With r²SCAN+U+rVV10, we obtain for MnCdCsCl5 [C2/c] an average volume per atom of 30 Å³/atom.

With r2SCAN meta-GGA, we obtain for Mn8Cr [I4/mmm] (remark: doubtful: a missing or small moment may come from starting with too little spin, or none) an average volume per atom of 11 Å³/atom.